Simulation summary

Formula & Space group & Case & Functional & Result \\
\hline
CuC2N2Te2 & P-1, No. 2 & - & LDA+U & density of states within about 0.2 eV of the Fermi level 0.101 states/eV per atom \\
Al2CuPd6 (001) & Fmmm, No. 69 & 6.1 Å thick film & LDA & density of states within about 0.2 eV of the Fermi level 0.424 states/eV per atom \\
Hf3Mg5 & I4/mmm, No. 139 & - & HSE06 & density of states within about 0.2 eV of the Fermi level 0.727 states/eV per atom \\
Sn2AlPtBa & Imm2, No. 44 & at the lattice parameters of BaPtInSn2 & r2SCAN & density of states within about 0.2 eV of the Fermi level 0.388 states/eV per atom \\
YPb2 & Cmcm & +0.75% biaxial strain in the (100) plane & HSEsol+SOC & density of states within about 0.2 eV of the Fermi level 0.473 states/eV per atom; energy relative to the unstrained cell 0.797 meV/atom; mean in-plane stress, positive in tension 0.595 GPa \\
NiIr2Si6 & P-3m1, No. 164 & - & r2SCAN & density of states within about 0.2 eV of the Fermi level 0.222 states/eV per atom \\
AlIn5As3Sb3 (010) & Amm2, No. 38 & 8.6 Å thick film & HSE06 & density of states within about 0.2 eV of the Fermi level 0.338 states/eV per atom \\
Sn3Ge2 & Cm & +3.6% shear strain between [100] and [010] & revTPSS & density of states within about 0.2 eV of the Fermi level 0.432 states/eV per atom; energy relative to the unstrained cell 2.245 meV/atom; shear stress 0.807 GPa \\